L12 ScRh<sub>3</sub> was studied in DFT (r2SCAN), where its resistivity temperature coefficient α at 300 K equals 0.36 % per K, its ρ(77 K) equals 2.1 μΩ·cm, its ρ<sub>wire</sub> (8 nm, 300 K, best of three axes) equals 25 μΩ·cm, its electronic mean free path λ at T = 300 K weighted by contribution to the current equals 6.6 nm, its Drude momentum relaxation time at 300 K equals 9.7 fs and its κ<sub>el</sub> at 300 K from the Wiedemann–Franz relation equals 52 W m-1 K-1.
Within PBEsol + SOC, Ta<sub>4</sub>CuGe (I422, tetragonal) is found to have a resistivity temperature coefficient α at 300 K of 0.35 % per K, a ρ(77 K) of 7.6 μΩ·cm, a ρ<sub>wire</sub> (8 nm, 300 K, best of three axes) of 34 μΩ·cm, an electronic mean free path λ at T = 300 K weighted by contribution to the current of 4.4 nm, a Drude momentum relaxation time at 300 K of 10 fs and a κ<sub>el</sub> at 300 K from the Wiedemann–Franz relation of 18 W m-1 K-1.
Within DFT (r2SCAN), TaV<sub>4</sub>W (F-43m, cubic) is found to have a resistivity temperature coefficient α at 300 K of 0.41 % per K, a ρ(77 K) of 1.1 μΩ·cm, a ρ<sub>wire</sub> (8 nm, 300 K, best of three axes) of 45 μΩ·cm, an electronic mean free path λ at T = 300 K weighted by contribution to the current of 21 nm, a Drude momentum relaxation time at 300 K of 36 fs and a κ<sub>el</sub> at 300 K from the Wiedemann–Franz relation of 62 W m-1 K-1.
Within DFT (r2SCAN), HfPdGa (P-62c) is found to have a resistivity temperature coefficient α at 300 K of 0.34 % per K, a ρ(77 K) of 46 μΩ·cm, a ρ<sub>wire</sub> (8 nm, 300 K, best of three axes) of 100 μΩ·cm, an electronic mean free path λ at T = 300 K weighted by contribution to the current of 1.9 nm, a Drude momentum relaxation time at 300 K of 6.5 fs and a κ<sub>el</sub> at 300 K from the Wiedemann–Franz relation of 3.4 W m-1 K-1.
Within PBEsol + SOC, Nb<sub>2</sub>CTeS (P3m1, trigonal) is found to have a resistivity temperature coefficient α at 300 K of 0.38 % per K, a ρ(77 K) of 13 μΩ·cm, a ρ<sub>wire</sub> (8 nm, 300 K, best of three axes) of 130 μΩ·cm, an electronic mean free path λ at T = 300 K weighted by contribution to the current of 7.9 nm, a Drude momentum relaxation time at 300 K of 21 fs and a κ<sub>el</sub> at 300 K from the Wiedemann–Franz relation of 7.2 W m-1 K-1.
Within DFT (r2SCAN), L12 ScAl<sub>3</sub> (Pm-3m, cubic) is found to have a resistivity temperature coefficient α at 300 K of 0.41 % per K, a ρ(77 K) of 0.45 μΩ·cm, a ρ<sub>wire</sub> (8 nm, 300 K, best of three axes) of 26 μΩ·cm, an electronic mean free path λ at T = 300 K weighted by contribution to the current of 23 nm, a Drude momentum relaxation time at 300 K of 22 fs and a κ<sub>el</sub> at 300 K from the Wiedemann–Franz relation of 120 W m-1 K-1.
Within DFT (r2SCAN), Nb<sub>4</sub>AuIn (Cmmm, orthorhombic) is found to have a resistivity temperature coefficient α at 300 K of 0.36 % per K, a ρ(77 K) of 2.9 μΩ·cm, a ρ<sub>wire</sub> (8 nm, 300 K, best of three axes) of 28 μΩ·cm, an electronic mean free path λ at T = 300 K weighted by contribution to the current of 6.9 nm, a Drude momentum relaxation time at 300 K of 9.4 fs and a κ<sub>el</sub> at 300 K from the Wiedemann–Franz relation of 36 W m-1 K-1.
Within DFT (r2SCAN), C40 NbSi<sub>2</sub> (P6<sub>4</sub>22, hexagonal) is found to have a resistivity temperature coefficient α at 300 K of 0.41 % per K, a ρ(77 K) of 2.5 μΩ·cm, a ρ<sub>wire</sub> (8 nm, 300 K, best of three axes) of 33 μΩ·cm, an electronic mean free path λ at T = 300 K weighted by contribution to the current of 8.0 nm, a Drude momentum relaxation time at 300 K of 13 fs and a κ<sub>el</sub> at 300 K from the Wiedemann–Franz relation of 24 W m-1 K-1.
Within DFT (r2SCAN), alpha-MoSi2 (I4/mmm) is found to have a resistivity temperature coefficient α at 300 K of 0.43 % per K, a ρ(77 K) of 1.0 μΩ·cm, a ρ<sub>wire</sub> (8 nm, 300 K, best of three axes) of 27 μΩ·cm, an electronic mean free path λ at T = 300 K weighted by contribution to the current of 42 nm, a Drude momentum relaxation time at 300 K of 63 fs and a κ<sub>el</sub> at 300 K from the Wiedemann–Franz relation of 50 W m-1 K-1.
Within PBEsol + SOC, TiGeSb (P4/nmm, tetragonal) is found to have a resistivity temperature coefficient α at 300 K of 0.38 % per K, a ρ(77 K) of 2.8 μΩ·cm, a ρ<sub>wire</sub> (8 nm, 300 K, best of three axes) of 36 μΩ·cm, an electronic mean free path λ at T = 300 K weighted by contribution to the current of 8.4 nm, a Drude momentum relaxation time at 300 K of 14 fs and a κ<sub>el</sub> at 300 K from the Wiedemann–Franz relation of 33 W m-1 K-1.
Cu<sub>2</sub>As (P4/nmm, tetragonal) was studied in DFT (r2SCAN), where its resistivity temperature coefficient α at 300 K equals 0.35 % per K, its ρ(77 K) equals 2.6 μΩ·cm, its ρ<sub>wire</sub> (8 nm, 300 K, best of three axes) equals 22 μΩ·cm, its electronic mean free path λ at T = 300 K weighted by contribution to the current equals 8.0 nm, its Drude momentum relaxation time at 300 K equals 9.1 fs and its κ<sub>el</sub> at 300 K from the Wiedemann–Franz relation equals 54 W m-1 K-1.
YNi12B6 (R-3m) was studied in DFT (r2SCAN), where its resistivity temperature coefficient α at 300 K equals 0.41 % per K, its ρ(77 K) equals 2.6 μΩ·cm, its ρ<sub>wire</sub> (8 nm, 300 K, best of three axes) equals 33 μΩ·cm, its electronic mean free path λ at T = 300 K weighted by contribution to the current equals 6.1 nm, its Drude momentum relaxation time at 300 K equals 18 fs and its κ<sub>el</sub> at 300 K from the Wiedemann–Franz relation equals 30 W m-1 K-1.
TaPt<sub>3</sub> (Pmmn, orthorhombic) was studied in PBEsol + SOC, where its resistivity temperature coefficient α at 300 K equals 0.35 % per K, its ρ(77 K) equals 8.1 μΩ·cm, its ρ<sub>wire</sub> (8 nm, 300 K, best of three axes) equals 48 μΩ·cm, its electronic mean free path λ at T = 300 K weighted by contribution to the current equals 4.9 nm, its Drude momentum relaxation time at 300 K equals 11 fs and its κ<sub>el</sub> at 300 K from the Wiedemann–Franz relation equals 16 W m-1 K-1.
Ta2CrB2 (P4/mbm) was studied in DFT (r2SCAN), where its resistivity temperature coefficient α at 300 K equals 0.43 % per K, its ρ(77 K) equals 3.2 μΩ·cm, its ρ<sub>wire</sub> (8 nm, 300 K, best of three axes) equals 45 μΩ·cm, its electronic mean free path λ at T = 300 K weighted by contribution to the current equals 10 nm, its Drude momentum relaxation time at 300 K equals 24 fs and its κ<sub>el</sub> at 300 K from the Wiedemann–Franz relation equals 21 W m-1 K-1.
Within DFT (r2SCAN), YCuIn (P-62m, hexagonal) is found to have a resistivity temperature coefficient α at 300 K of 0.35 % per K, a ρ(77 K) of 4.7 μΩ·cm, a ρ<sub>wire</sub> (8 nm, 300 K, best of three axes) of 16 μΩ·cm, an electronic mean free path λ at T = 300 K weighted by contribution to the current of 8.4 nm, a Drude momentum relaxation time at 300 K of 14 fs and a κ<sub>el</sub> at 300 K from the Wiedemann–Franz relation of 30 W m-1 K-1.
Within DFT (r2SCAN), Ti<sub>3</sub>Se (Cmcm, orthorhombic) is found to have a resistivity temperature coefficient α at 300 K of 0.38 % per K, a ρ(77 K) of 11 μΩ·cm, a ρ<sub>wire</sub> (8 nm, 300 K, best of three axes) of 110 μΩ·cm, an electronic mean free path λ at T = 300 K weighted by contribution to the current of 3.0 nm, a Drude momentum relaxation time at 300 K of 11 fs and a κ<sub>el</sub> at 300 K from the Wiedemann–Franz relation of 8.4 W m-1 K-1.
Ti<sub>8</sub>AlC<sub>4</sub> (I4/m, tetragonal) was studied in DFT (r2SCAN), where its resistivity temperature coefficient α at 300 K equals 0.44 % per K, its ρ(77 K) equals 3.8 μΩ·cm, its ρ<sub>wire</sub> (8 nm, 300 K, best of three axes) equals 36 μΩ·cm, its electronic mean free path λ at T = 300 K weighted by contribution to the current equals 4.0 nm, its Drude momentum relaxation time at 300 K equals 13 fs and its κ<sub>el</sub> at 300 K from the Wiedemann–Franz relation equals 14 W m-1 K-1.
Within DFT (r2SCAN), Nb<sub>6</sub>Zn<sub>7</sub> (R-3m, rhombohedral) is found to have a resistivity temperature coefficient α at 300 K of 0.37 % per K, a ρ(77 K) of 6.7 μΩ·cm, a ρ<sub>wire</sub> (8 nm, 300 K, best of three axes) of 53 μΩ·cm, an electronic mean free path λ at T = 300 K weighted by contribution to the current of 7.3 nm, a Drude momentum relaxation time at 300 K of 20 fs and a κ<sub>el</sub> at 300 K from the Wiedemann–Franz relation of 15 W m-1 K-1.
TbNiC2 (Amm2) was studied in DFT (r2SCAN), where its resistivity temperature coefficient α at 300 K equals 0.40 % per K, its ρ(77 K) equals 9.0 μΩ·cm, its ρ<sub>wire</sub> (8 nm, 300 K, best of three axes) equals 47 μΩ·cm, its electronic mean free path λ at T = 300 K weighted by contribution to the current equals 4.2 nm, its Drude momentum relaxation time at 300 K equals 7.2 fs and its κ<sub>el</sub> at 300 K from the Wiedemann–Franz relation equals 11 W m-1 K-1.
Within PBEsol + SOC, La2IrIn8 (P4/mmm) is found to have a resistivity temperature coefficient α at 300 K of 0.34 % per K, a ρ(77 K) of 4.9 μΩ·cm, a ρ<sub>wire</sub> (8 nm, 300 K, best of three axes) of 32 μΩ·cm, an electronic mean free path λ at T = 300 K weighted by contribution to the current of 8.1 nm, a Drude momentum relaxation time at 300 K of 11 fs and a κ<sub>el</sub> at 300 K from the Wiedemann–Franz relation of 31 W m-1 K-1.
ThAu2Al2 (P4/nmm) was studied in PBEsol + SOC, where its resistivity temperature coefficient α at 300 K equals 0.35 % per K, its ρ(77 K) equals 5.4 μΩ·cm, its ρ<sub>wire</sub> (8 nm, 300 K, best of three axes) equals 35 μΩ·cm, its electronic mean free path λ at T = 300 K weighted by contribution to the current equals 6.5 nm, its Drude momentum relaxation time at 300 K equals 11 fs and its κ<sub>el</sub> at 300 K from the Wiedemann–Franz relation equals 27 W m-1 K-1.
Within DFT (r2SCAN), PaPt<sub>3</sub> (P6<sub>3</sub>/mmc, hexagonal) is found to have a resistivity temperature coefficient α at 300 K of 0.34 % per K, a ρ(77 K) of 5.5 μΩ·cm, a ρ<sub>wire</sub> (8 nm, 300 K, best of three axes) of 47 μΩ·cm, an electronic mean free path λ at T = 300 K weighted by contribution to the current of 9.4 nm, a Drude momentum relaxation time at 300 K of 16 fs and a κ<sub>el</sub> at 300 K from the Wiedemann–Franz relation of 28 W m-1 K-1.